Compound	Space group	Case	Theory	Sommerfeld coefficient γ [mJ/(mol K²)]	experiment
AlB2-type TiB2	#191	uniaxial strain ε = -0.75% along [11-20]	PBEsol+DMFT	1.107	unstrained TiB2 (P6/mmm): Sommerfeld coefficient = 1.401 mJ/(mol K²)
Hf3Co8Au	#160	-	PBEsol+DMFT	55.50	-
Hf4VN4	#87	(110)-oriented surface, 4.9 Å thick film	PBEsol+DMFT	23.508	-
TiMo2Ru	#216	P = 9 GPa	PBEsol+DMFT	5.200	-
TiRe2S4Se2	#156	P = 4 GPa	PBEsol+DMFT	18.171	-
AlB2-type CrB2	#191	-	PBEsol+DMFT	17.916	Sommerfeld coefficient = 13.59 mJ/(mol K²)
Co2Ni3	#166	(0001)-oriented surface, 10.0 Å thick film	PBEsol+DMFT	103.20	-
TiS2	Pa-3	-	PBEsol+DMFT	1.056	TiS2 (P-3m1): Sommerfeld coefficient = 0.81 mJ/(mol K²) (powder, low-temperature heat capacity)